{"compound": "NaFe2I8", "space_group": "C2/m", "method": "r2SCAN+U+rVV10", "mean atoms-in-molecules (AIM) charge on Na [e]": 0.86, "mean atoms-in-molecules (AIM) charge on Fe [e]": 1.13, "mean atoms-in-molecules (AIM) charge on I [e]": -0.39}
{"compound": "monoclinic C23H13NO2", "space_group": "P21/m", "method": "r2SCAN+rVV10", "mean atoms-in-molecules (AIM) charge on C [e]": 0.12, "mean atoms-in-molecules (AIM) charge on H [e]": 0.07, "mean atoms-in-molecules (AIM) charge on O [e]": -1.14, "mean atoms-in-molecules (AIM) charge on N [e]": -1.29}
{"compound": "triclinic Ca3V10O25", "space_group": "P1", "method": "r2SCAN+U", "mean atoms-in-molecules (AIM) charge on Ca [e]": 1.67, "mean atoms-in-molecules (AIM) charge on V [e]": 2.25, "mean atoms-in-molecules (AIM) charge on O [e]": -1.10}
{"compound": "orthorhombic CaPt2Au10", "space_group": "Fmmm", "method": "r2SCAN", "mean atoms-in-molecules (AIM) charge on Ca [e]": 1.55, "mean atoms-in-molecules (AIM) charge on Pt [e]": -0.19, "mean atoms-in-molecules (AIM) charge on Au [e]": -0.12}
{"compound": "trigonal Ni2AuTe3", "space_group": "P-3m1", "method": "r2SCAN", "mean atoms-in-molecules (AIM) charge on Ni [e]": 0.10, "mean atoms-in-molecules (AIM) charge on Au [e]": -0.23, "mean atoms-in-molecules (AIM) charge on Te [e]": 0.01}
{"compound": "monoclinic Ca3Pd4Al7", "space_group": "C2/m", "method": "r2SCAN", "mean atoms-in-molecules (AIM) charge on Ca [e]": 1.36, "mean atoms-in-molecules (AIM) charge on Pd [e]": -2.57, "mean atoms-in-molecules (AIM) charge on Al [e]": 0.88}
{"compound": "CsHS3", "space_group": "P21", "method": "r2SCAN+rVV10", "mean atoms-in-molecules (AIM) charge on Cs [e]": 0.82, "mean atoms-in-molecules (AIM) charge on H [e]": 0.12, "mean atoms-in-molecules (AIM) charge on S [e]": -0.32}
{"compound": "CrMnPd4Ga2", "space_group": "P4/mmm", "method": "r2SCAN", "mean atoms-in-molecules (AIM) charge on Cr [e]": 0.88, "mean atoms-in-molecules (AIM) charge on Mn [e]": 0.89, "mean atoms-in-molecules (AIM) charge on Pd [e]": -0.63, "mean atoms-in-molecules (AIM) charge on Ga [e]": 0.38}
{"compound": "V3Pd7", "space_group": "C2/m", "method": "r2SCAN", "mean atoms-in-molecules (AIM) charge on V [e]": 1.18, "mean atoms-in-molecules (AIM) charge on Pd [e]": -0.51}
{"compound": "K3ZnFe2F9", "space_group": "C2", "method": "r2SCAN+U", "mean atoms-in-molecules (AIM) charge on K [e]": 0.90, "mean atoms-in-molecules (AIM) charge on Zn [e]": 1.52, "mean atoms-in-molecules (AIM) charge on Fe [e]": 1.59, "mean atoms-in-molecules (AIM) charge on F [e]": -0.82}
{"compound": "tetragonal SrRu2P2", "space_group": "I4/mmm", "method": "r2SCAN", "mean atoms-in-molecules (AIM) charge on Sr [e]": 1.45, "mean atoms-in-molecules (AIM) charge on Ru [e]": -0.16, "mean atoms-in-molecules (AIM) charge on P [e]": -0.57}
{"compound": "orthorhombic Ge2Ta2O7", "space_group": "Cmc21", "method": "r2SCAN", "mean atoms-in-molecules (AIM) charge on Ge [e]": 1.40, "mean atoms-in-molecules (AIM) charge on Ta [e]": 3.02, "mean atoms-in-molecules (AIM) charge on O [e]": -1.26}
{"compound": "monoclinic Ca3Th2UN6", "space_group": "C2/m", "method": "r2SCAN", "mean atoms-in-molecules (AIM) charge on Ca [e]": 1.43, "mean atoms-in-molecules (AIM) charge on Th [e]": 2.24, "mean atoms-in-molecules (AIM) charge on U [e]": 2.26, "mean atoms-in-molecules (AIM) charge on N [e]": -1.84}
{"compound": "orthorhombic CuZnAl", "space_group": "Pnma", "method": "r2SCAN", "mean atoms-in-molecules (AIM) charge on Cu [e]": -1.07, "mean atoms-in-molecules (AIM) charge on Zn [e]": -0.26, "mean atoms-in-molecules (AIM) charge on Al [e]": 1.33}
{"compound": "orthorhombic AgC6F5", "space_group": "Cmcm", "method": "r2SCAN+rVV10", "mean atoms-in-molecules (AIM) charge on Ag [e]": 0.45, "mean atoms-in-molecules (AIM) charge on C [e]": 0.49, "mean atoms-in-molecules (AIM) charge on F [e]": -0.68}
{"compound": "tetragonal Fe2CoGaN", "space_group": "P4/mmm", "method": "r2SCAN", "mean atoms-in-molecules (AIM) charge on Fe [e]": 0.56, "mean atoms-in-molecules (AIM) charge on Co [e]": 0.30, "mean atoms-in-molecules (AIM) charge on Ga [e]": 0.04, "mean atoms-in-molecules (AIM) charge on N [e]": -1.45}
{"compound": "tetragonal SmNi2As2", "space_group": "I4/mmm", "method": "r2SCAN", "mean atoms-in-molecules (AIM) charge on Sm [e]": 1.59, "mean atoms-in-molecules (AIM) charge on Ni [e]": -0.10, "mean atoms-in-molecules (AIM) charge on As [e]": -0.70}
{"compound": "tetragonal CeNiP2", "space_group": "I-4m2", "method": "r2SCAN", "mean atoms-in-molecules (AIM) charge on Ce [e]": 1.59, "mean atoms-in-molecules (AIM) charge on Ni [e]": -0.12, "mean atoms-in-molecules (AIM) charge on P [e]": -0.73}
{"compound": "monoclinic Pt2Ge3", "space_group": "P21/m", "method": "r2SCAN", "mean atoms-in-molecules (AIM) charge on Pt [e]": -0.81, "mean atoms-in-molecules (AIM) charge on Ge [e]": 0.54}
{"compound": "orthorhombic NbV2B", "space_group": "Cmcm", "method": "r2SCAN", "mean atoms-in-molecules (AIM) charge on Nb [e]": 0.59, "mean atoms-in-molecules (AIM) charge on V [e]": 0.56, "mean atoms-in-molecules (AIM) charge on B [e]": -1.71}
{"compound": "tetragonal Mg3MoPt12", "space_group": "P4/mmm", "method": "r2SCAN", "mean atoms-in-molecules (AIM) charge on Mg [e]": 1.66, "mean atoms-in-molecules (AIM) charge on Mo [e]": 1.30, "mean atoms-in-molecules (AIM) charge on Pt [e]": -0.52}
{"compound": "orthorhombic Nb10Ga3Sn3", "space_group": "Fmm2", "method": "r2SCAN", "mean atoms-in-molecules (AIM) charge on Nb [e]": 0.58, "mean atoms-in-molecules (AIM) charge on Ga [e]": -0.91, "mean atoms-in-molecules (AIM) charge on Sn [e]": -1.01}
{"compound": "Sr3Au3Zn2", "space_group": "Cmcm", "method": "r2SCAN", "mean atoms-in-molecules (AIM) charge on Sr [e]": 1.36, "mean atoms-in-molecules (AIM) charge on Au [e]": -1.32, "mean atoms-in-molecules (AIM) charge on Zn [e]": -0.05}
{"compound": "V6NiAu", "space_group": "Pm-3", "method": "r2SCAN", "mean atoms-in-molecules (AIM) charge on V [e]": 0.59, "mean atoms-in-molecules (AIM) charge on Ni [e]": -1.43, "mean atoms-in-molecules (AIM) charge on Au [e]": -2.09}